Computed values

Q: What does PBE+D3 give for α-Fe2O3 [R-3c] (remark: in its own antiferromagnetic order)?
A: The net moment is 0.0 μB/atom.
In the lab, it shows a saturation moment per atom of 0.002 μB (α (hematite), in a saturating field, along perpendicular to [111], weak ferromagnetic moment of canted antiferromagnet).

Task: estimate the r²SCAN result for Mg$_{4}$Y$_{2}$C$_{3}$Se [P2$_{1}$/c].
Answer: net moment 0.0 μB/atom